Q: What does DFT-r2SCAN give for tetragonal Li₂B₂F₄H₄ (space group I-42d, tetragonal)?
A: The volume of the conventional unit cell is 536.6 Å³, the number of atoms in the cell is 48 and the volume per atom is 11.18 Å³.

Q: What does optB88-vdW give for tetragonal ScLiO₂ (space group P4₁2₁2, tetragonal)?
A: The unit-cell volume (16 atoms) is 210.8 Å³.